First-principles data

When Rb4YPu3O12 in I4/mmm is calculated with r²SCAN, the effective density of states for holes at T = 300 K is 1.9e+20 cm⁻³, the energy separation to the next valence band of the same spin is 0.32 eV and the splitting between the highest spin-up and highest spin-down valence states is 1.42 eV.

When RbNaPuS3 in P21/m is calculated with r2SCAN+rVV10, the effective density of states for holes at T = 300 K is 4.3e+19 cm⁻³, the energy separation to the next valence band of the same spin is 0.02 eV and the splitting between the highest spin-up and highest spin-down valence states is 0.59 eV.

When TlHgV2Br8 in P1 is calculated with r2SCAN+U+rVV10, the effective density of states for holes at T = 300 K is 7e+19 cm⁻³, the energy separation to the next valence band of the same spin is 1.49 eV and the splitting between the highest spin-up and highest spin-down valence states is 0.55 eV.

When MnPa2MoO8 in I-4m2 is calculated with r2SCAN+U, the effective density of states for holes at T = 300 K is 3.1e+19 cm⁻³, the energy separation to the next valence band of the same spin is 0.36 eV and the splitting between the highest spin-up and highest spin-down valence states is 0.79 eV.